Crystal & Space group & Theory & Density of states within about 0.2 eV of the Fermi energy [states/eV per atom] & ⟨vF⟩ [10⁵ m/s] & GH [GPa] & Aggregate Young's modulus Y (VRH) [GPa] & Direction-averaged ωp [eV] & Orientation-averaged ρλ product [10⁻¹⁶ Ω m²] \\
\hline
NiRh2 & Immm, orthorhombic & DFT-PBEsol & 1.695 & 2.710 & 131.9 & 341.1 & 6.042 & 4.904 \\